{"formula": "C12H26N6O8", "sg": "P-1, triclinic", "xc": "r2SCAN+rVV10", "me* [m_e]": 1.80}
{"formula": "Ba3WO6", "sg": "P21/c, monoclinic", "xc": "r2SCAN", "me* [m_e]": 0.83}